Computed values

When the (110) surface of Ir4Si5 (P21/m) (ending in Si over Si and 3 Si) is calculated with r2SCAN, the mean in-plane tensile surface stress is 0.1 N/m.
We ran r2SCAN on the (100) face of ScPdPtGa (F4̄3m) (terminated by a half-occupied layer of PdPt, with ScGa beneath) and found that its mean in-plane tensile surface stress is 1.8 N/m.
We ran r2SCAN on the (001) face of rhodium(III) oxide(II) (terminated by a half-occupied layer of O, with O and Rh beneath) and found that its mean in-plane tensile surface stress is 2.5 N/m.
We ran r2SCAN on the (011) surface of RhSi (Pnma) (ending in Si over Rh) and found that its mean in-plane tensile surface stress is -0.8 N/m.
We ran r2SCAN on the (110) face of L12 MgAg₃ (terminated by a half-occupied layer of Ag, with MgAg beneath) and found that its mean in-plane tensile surface stress is 0.7 N/m.
We ran r2SCAN+rVV10 on the (101) face of USbTe (P4/nmm) (Te-terminated, with Sb beneath) and found that its mean in-plane tensile surface stress is 1.5 N/m.
When the (001) surface of SmMn2Si2 (I4/mmm) (ending in half a plane of Sm over Si) is calculated with r2SCAN, the mean in-plane tensile surface stress is 1.2 N/m.
We ran r2SCAN on the (010) face of NiUSe₃ (Pnma) (terminated by a half-occupied layer of Ni, with Se beneath) and found that its mean in-plane tensile surface stress is 1.5 N/m.
When the (010) surface of Ta7Mo (C2/m) (ending in Ta7Mo over Ta7Mo) is calculated with r2SCAN, the mean in-plane tensile surface stress is 2.7 N/m.
We ran r2SCAN on the (100) face of AuAl (P2₁/m) (Al-terminated, with Au beneath) and found that its mean in-plane tensile surface stress is -0.9 N/m.
When the (100) face of BaPtP (P2₁3) (BaPt-terminated, with P beneath) is calculated with r2SCAN, the mean in-plane tensile surface stress is 0.5 N/m.
When the (110) face of HgBeTe₂ (I4̄2d) (Te-terminated, with HgBe beneath) is calculated with r2SCAN+rVV10, the mean in-plane tensile surface stress is 0.4 N/m.
When the (101̄0) face of hexagonal Al₄SiC₄ (Al₃C₂-terminated, with Al₂Si₂C₄ beneath) is calculated with r2SCAN, the mean in-plane tensile surface stress is 0.8 N/m.
We ran r2SCAN on the (211) face of Zr₂Co (I4/mcm) (Co-terminated, with Zr beneath) and found that its mean in-plane tensile surface stress is 1.3 N/m.
When the (111̄) face of BiRuO₄ (C2/c) (O-terminated, with a half-occupied layer of Bi and O beneath) is calculated with r2SCAN, the mean in-plane tensile surface stress is -0.4 N/m.
We ran r2SCAN on the (010) face of PrCrB₄ (Pbam) (terminated by 2 B, with Pr beneath) and found that its mean in-plane tensile surface stress is 0.9 N/m.
We ran r2SCAN on the (110) face of Mg₆Ir (Cmcm) (Mg-terminated, with 2 Mg beneath) and found that its mean in-plane tensile surface stress is 0.4 N/m.
We ran r2SCAN on the (001) face of orthorhombic MnNiGe (Mn-terminated, with Ge beneath) and found that its mean in-plane tensile surface stress is 1.7 N/m.
We ran r2SCAN on the (110) face of L12 FeNi₃ (Pm3̄m) (terminated by a half-occupied layer of Ni, with FeNi beneath) and found that its mean in-plane tensile surface stress is 1.7 N/m.
We ran r2SCAN on the (110) face of Sr₂Pd₂In (C2/c) (terminated by a half-occupied layer of Sr, with Pd beneath) and found that its mean in-plane tensile surface stress is 0.9 N/m.
When the (101) face of CuAu-I-type MnPd (MnPd-terminated, with MnPd beneath) is calculated with r2SCAN, the mean in-plane tensile surface stress is 1.3 N/m.
When the (010) face of NbV₂S (Cmcm) (S-terminated, with 2 V beneath) is calculated with r2SCAN, the mean in-plane tensile surface stress is 3.1 N/m.
When the (0001) face of GdPtP (P6̄m2) (terminated by a half-occupied layer of Gd, with PtP beneath) is calculated with r2SCAN, the mean in-plane tensile surface stress is -0.3 N/m.
When the (011̄2) face of ZrFe₆Ge₄ (R3̄m) (Ge-terminated, with 2 Fe beneath) is calculated with r2SCAN, the mean in-plane tensile surface stress is 2.1 N/m.